Simulation summary

r2SCAN+rVV10 gives C4H14Br2N2O (C2/c) an average C Bader charge of 0.27 e, an average H Bader charge of 0.27 e, an average O Bader charge of -1.22 e, an average N Bader charge of -1.10 e and an average Br Bader charge of -0.74 e. r2SCAN+rVV10 predicts that Sn2GeS4 (Cm, No. 8) has an average Sn Bader charge of 1.07 e, an average Ge Bader charge of 1.41 e and an average S Bader charge of -0.89 e. r²SCAN gives CuZnRhF6 (P42nm, No. 102) an average Cu Bader charge of 1.06 e, an average Zn Bader charge of 1.53 e, an average Rh Bader charge of 1.55 e and an average F Bader charge of -0.69 e. r²SCAN predicts that HfPd3Al2 (P-3m1, No. 164) has an average Hf Bader charge of 1.77 e, an average Pd Bader charge of -1.59 e and an average Al Bader charge of 1.50 e. r2SCAN+rVV10 predicts that KPb2LaCl8 (Pmmm) has an average K Bader charge of 0.86 e, an average Pb Bader charge of 1.38 e, an average La Bader charge of 2.15 e and an average Cl Bader charge of -0.72 e. r2SCAN+rVV10 gives C17H11FN4O3S2 (P-1, No. 2) an average C Bader charge of 0.22 e, an average H Bader charge of 0.10 e, an average O Bader charge of -0.73 e, an average N Bader charge of -0.60 e, an average S Bader charge of 0.19 e and an average F Bader charge of -0.69 e. r²SCAN predicts that Fe2Co3Ir2 (C2/m, No. 12) has an average Fe Bader charge of 0.52 e, an average Co Bader charge of 0.10 e and an average Ir Bader charge of -0.68 e. r²SCAN predicts that ScNiRhSi3 (I4/mmm, No. 139) has an average Sc Bader charge of 1.65 e, an average Ni Bader charge of -1.21 e, an average Rh Bader charge of -1.15 e and an average Si Bader charge of 0.23 e. r²SCAN gives Hf3Cu4 (I4/mmm) an average Hf Bader charge of 1.05 e and an average Cu Bader charge of -0.71 e. r²SCAN predicts that Y3Ni3Al8 (C2/m, No. 12) has an average Y Bader charge of 1.53 e, an average Ni Bader charge of -2.45 e and an average Al Bader charge of 0.35 e. r2SCAN+rVV10 gives CsK2ScCl6 (R3, No. 146) an average Cs Bader charge of 0.87 e, an average K Bader charge of 0.87 e, an average Sc Bader charge of 2.04 e and an average Cl Bader charge of -0.77 e. r2SCAN+rVV10 predicts that Cs4RbI5 (I4/mmm) has an average Cs Bader charge of 0.81 e, an average Rb Bader charge of 0.84 e and an average I Bader charge of -0.82 e. r²SCAN gives YSc3O6 (P21/m) an average Y Bader charge of 2.19 e, an average Sc Bader charge of 2.08 e and an average O Bader charge of -1.41 e. r²SCAN predicts that TbPS (Pnma) has an average Tb Bader charge of 1.87 e, an average P Bader charge of -0.57 e and an average S Bader charge of -1.30 e. r²SCAN predicts that La3NiAl (P42/mnm, No. 136) has an average La Bader charge of 0.71 e, an average Ni Bader charge of -1.21 e and an average Al Bader charge of -0.92 e. r2SCAN+U+rVV10 predicts that Mn3Ge5Br16 (Cm, No. 8) has an average Mn Bader charge of 1.35 e, an average Ge Bader charge of 1.01 e and an average Br Bader charge of -0.57 e. r²SCAN predicts that Sr8Mg2Ag (C2/m, No. 12) has an average Sr Bader charge of 0.96 e, an average Mg Bader charge of -2.49 e and an average Ag Bader charge of -2.66 e. r²SCAN predicts that BaCaPd4In2 (P-6m2, No. 187) has an average Ba Bader charge of 1.25 e, an average Ca Bader charge of 1.41 e, an average Pd Bader charge of -0.81 e and an average In Bader charge of 0.30 e. r²SCAN gives Ba3Zn4Si4 (Immm, No. 71) an average Ba Bader charge of 1.22 e, an average Zn Bader charge of -0.05 e and an average Si Bader charge of -0.87 e. r2SCAN+rVV10 gives C9H11NO5 (P21, No. 4) an average C Bader charge of 0.69 e, an average H Bader charge of 0.07 e, an average O Bader charge of -1.16 e and an average N Bader charge of -1.22 e. r²SCAN gives LiLa2Pt4Si3 (P-4m2) an average Li Bader charge of 0.84 e, an average La Bader charge of 1.64 e, an average Pt Bader charge of -1.51 e and an average Si Bader charge of 0.63 e. r2SCAN+rVV10 predicts that Cs2ThSnTe4 (P2/m, No. 10) has an average Cs Bader charge of 0.75 e, an average Th Bader charge of 2.05 e, an average Sn Bader charge of 0.78 e and an average Te Bader charge of -1.08 e. r²SCAN predicts that ZrMoB2 (Amm2, No. 38) has an average Zr Bader charge of 1.57 e, an average Mo Bader charge of 0.34 e and an average B Bader charge of -0.96 e. r²SCAN gives Ca9In3N2 (P-3m1) an average Ca Bader charge of 1.29 e, an average In Bader charge of -2.33 e and an average N Bader charge of -2.06 e. r²SCAN predicts that Sc2ZrFe4Ge4 (Immm, No. 71) has an average Sc Bader charge of 1.52 e, an average Zr Bader charge of 1.60 e, an average Fe Bader charge of -0.05 e and an average Ge Bader charge of -1.11 e. r²SCAN predicts that CaRhSi3 (I4mm, No. 107) has an average Ca Bader charge of 1.39 e, an average Rh Bader charge of -1.59 e and an average Si Bader charge of 0.07 e. r²SCAN predicts that La5Pd2Au5 (C2/m, No. 12) has an average La Bader charge of 1.56 e, an average Pd Bader charge of -0.85 e and an average Au Bader charge of -1.21 e. r²SCAN gives NiAu6Zn3 (P21/m, No. 11) an average Ni Bader charge of 0.27 e, an average Au Bader charge of -0.37 e and an average Zn Bader charge of 0.65 e. r2SCAN+rVV10 gives TlScP2S6 (Fdd2, No. 43) an average Tl Bader charge of 0.65 e, an average Sc Bader charge of 1.86 e, an average P Bader charge of 1.32 e and an average S Bader charge of -0.86 e. r2SCAN+rVV10 predicts that ZrBi (P4/nmm, No. 129) has an average Zr Bader charge of 1.18 e and an average Bi Bader charge of -1.18 e. r²SCAN predicts that RbKZnSn (P21/m, No. 11) has an average Rb Bader charge of 0.71 e, an average K Bader charge of 0.73 e, an average Zn Bader charge of -0.26 e and an average Sn Bader charge of -1.18 e. r²SCAN predicts that Ag2O3 (Fdd2, No. 43) has an average Ag Bader charge of 1.24 e and an average O Bader charge of -0.83 e.